Simulation summary

Formula & Symmetry & Functional & Ratio of POP to total scattering rate for electrons in the pristine crystal at T = 300 K [%] & n-type power factor anisotropy at 300 K (AMSET, best-axis peak over worst-axis value at the same doping) & Maximum n-type power factor along the best axis at 300 K (AMSET) [μW/(cm K²)] & Electrical conductivity at an electron concentration of 10¹⁹ cm⁻³ and 300 K (AMSET) [S/cm] & Electron mobility at n = 10¹⁹ cm⁻³ and 300 K (AMSET) [cm²/Vs] \\
\hline
ordered Mg$_{0.75}$Cd$_{0.25}$Te & P-4m2, No. 115 & AMSET (r²SCAN's bands fitted to HSE06's, with spin-orbit coupling) & 96 & 1.1 & 5.4 & 386 & 241 \\
HgTe$_{6}$ & C2, No. 5 & AMSET without the carriers' screening of phonons (r²SCAN's bands fitted to HSE06's, with spin-orbit coupling) & 87 & 3.1 & 29.7 & 75 & 47 \\